According to GGA-PBEsol, monoclinic FeMnB8 (#10) has a net magnetic moment of 0.46 μB per formula unit.

According to r²SCAN, cubic Cr4CuTlSe8 (#216) has a net magnetic moment of 11.95 μB per formula unit.